Computed values

When Zr3Se2 [I4/mmm] is calculated with r2SCAN+rVV10, the unit-cell volume (10 atoms) is 216.4 Å³.

We ran GGA-PBEsol on GaInPSb [Cc] and found that its unit-cell volume (16 atoms) is 425.3 Å³.

We ran r²SCAN on Ag4In5 [C2/m] and found that its unit-cell volume (Z = 2) is 398.0 Å³.

When lithium magnesium borate [P-6] is calculated with r²SCAN, the unit-cell volume is 169.6 Å³ and the number of atoms in the cell is 18.

We ran r²SCAN on Pd2LaB2C [I4/mmm] and found that its unit-cell volume is 161.4 Å³ and its number of formula units Z is 2.

We ran r²SCAN on VTa4Ge3 [I4/mcm] and found that its unit-cell volume (Z = 4) is 506.4 Å³.

We ran r2SCAN+D3(BJ) on AlGa2As3 [P3m1] and found that its unit-cell volume (12 atoms) is 269.6 Å³.

When AlSrBaGe [Amm2] is calculated with DFT-LDA, the unit-cell volume (Z = 2) is 248.5 Å³.

When Zn4OTe2S [P-42m] is calculated with SevenNet-0 (machine-learned potential), the unit-cell volume (Z = 1) is 178.9 Å³ and the volume per atom is 22.36 Å³.

We ran r²SCAN on YZrZn2 [P4/mmm] and found that its unit-cell volume (4 atoms) is 81.52 Å³.

When LiGe3SbSe5 [R3m] is calculated with r2SCAN+rVV10, the unit-cell volume (hexagonal axes) is 683.4 Å³ and the number of formula units Z is 3.

When BeZnGe2As4 [I-42m] is calculated with r²SCAN, the unit-cell volume (Z = 2) is 336.8 Å³ and the volume per atom is 21.05 Å³.

When Si5C [P-6m2] is calculated with HISS, the unit-cell volume (12 atoms) is 197.0 Å³.

We ran r2SCAN+rVV10 on IrScS3 [R-3] and found that its unit-cell volume (hexagonal axes) is 551.7 Å³ and its number of formula units Z is 6.

When GaFe4CoO8 [R3m] is calculated with r2SCAN+U, the unit-cell volume (hexagonal axes) is 452.8 Å³ and the number of formula units Z is 3.

When aluminum phosphate [I-4] is calculated with GGA-PBEsol, the unit-cell volume is 188.8 Å³ and the number of atoms in the cell is 12.

We ran SevenNet-l3i5 (machine-learned potential) on InF3 [R-3c] and found that its unit-cell volume (hexagonal axes, 24 atoms) is 384.4 Å³.

When Sn8S4SeTe3 [C2/m] is calculated with GGA-PBEsol, the unit-cell volume (32 atoms) is 849.5 Å³.

We ran EAM (force field) on Cu5Ag [P-62m] and found that its unit-cell volume (Z = 1) is 78.11 Å³.

When Ga2Te3 [Cc] is calculated with HSEsol, the unit-cell volume is 613.0 Å³, the number of formula units Z is 4 and the volume per atom is 30.65 Å³.

We ran r²SCAN on manganese tetraboride [Pnnm] and found that its unit-cell volume (Z = 2) is 72.10 Å³.

We ran r2SCAN+rVV10 on Be4CsSbAs2 [P4/mmm] and found that its unit-cell volume (Z = 1) is 159.6 Å³ and its volume per atom is 19.95 Å³.

When α-quartz silica is calculated with r²SCAN, the unit-cell volume is 113.6 Å³ and the number of formula units Z is 3.

We ran r²SCAN on PbMnO3 [R-3] and found that its unit-cell volume (hexagonal axes, 30 atoms) is 473.4 Å³ and its volume per atom is 15.78 Å³.

We ran r2SCAN+rVV10 on NbRbTe2 [P-6m2] and found that its unit-cell volume is 116.3 Å³, its number of atoms in the cell is 4 and its volume per atom is 29.07 Å³.

When Pt2Co5Fe7 [Cmmm] is calculated with MACE-MPA-0 (machine-learned potential), the unit-cell volume (28 atoms) is 350.8 Å³.

We ran r2SCAN+rVV10 on Sn2K2S3 [I213] and found that its unit-cell volume (Z = 4) is 875.0 Å³.

When HfTiCN [P4/mmm] is calculated with GGA-PBEsol, the unit-cell volume (4 atoms) is 43.09 Å³ and the volume per atom is 10.77 Å³.

When PtTaHf2S8 [P3m1] is calculated with vdW-DF-C09, the unit-cell volume (12 atoms) is 234.9 Å³ and the volume per atom is 19.58 Å³.

We ran r²SCAN on WVSe4 [P-6m2] and found that its unit-cell volume (6 atoms) is 130.0 Å³ and its volume per atom is 21.66 Å³.

When BiSnHf2Sb2 [Cm] is calculated with HSE, the unit-cell volume (24 atoms) is 583.4 Å³.

We ran r²SCAN on Zn2CuNi [Fm-3m] and found that its unit-cell volume (Z = 4) is 191.7 Å³.